First-principles data

Within a learned potential, Reuss's bound at 300 K, on a structure that the potential relaxed and DFT didn't, Cr<sub>2</sub>O<sub>14</sub>SbTaY<sub>4</sub> (C2/m) is found to have a Reuss bulk modulus at 300 K from a machine-learning interatomic potential of 192.1 GPa.